r²SCAN gives Cu2AgIn3 (Cmmm) a net magnetic moment of 0.00 μB per formula unit. HSE06 predicts that ZnBeS2 (P41212) has a net magnetic moment of 0.00 μB per formula unit. HLE17 predicts that Y3Co2Ga (P4/mmm) (remark: doubtful; other calculations of this phase find no net moment) has a net magnetic moment of 1.13 μB per formula unit. r2SCAN+rVV10 predicts that K3I5 (P4/mmm) has a net magnetic moment of 0.00 μB per formula unit. r²SCAN predicts that Cr5Si (P-3m1) has a net magnetic moment of 2.05 μB per formula unit. r²SCAN predicts that G-type neodymium pyrosilicate (remark: 4f moments left out) has a net magnetic moment of 0.00 μB per formula unit. r2SCAN+rVV10 gives C3NI (P21/m) a net magnetic moment of 0.00 μB per formula unit. r²SCAN gives TaNb (Pm-3m) a net magnetic moment of 0.00 μB per formula unit. PBE predicts that α-manganese monoarsenide (P63/mmc) has a net magnetic moment of 2.9 μB per formula unit. HSEsol gives NaIn3Te4 (I422) a net magnetic moment of 0.00 μB per formula unit. r²SCAN gives SnGe7 (P-43m) a net magnetic moment of 0.00 μB per formula unit. r2SCAN+U+rVV10 predicts that BaCrO2 (P4/mmm) has a net magnetic moment of 0.00 μB per formula unit. WC gives L12 FePd3 (Pm-3m) a net magnetic moment of 4.30 μB per formula unit. r²SCAN gives MgBeGe2As4 (I-4) a net magnetic moment of 0.00 μB per formula unit. r²SCAN gives ScGaBr (P-3m1) a net magnetic moment of 0.00 μB per formula unit. r2SCAN+rVV10 gives Ba4InSb3O12 (I41/amd) a net magnetic moment of 0.00 μB per formula unit.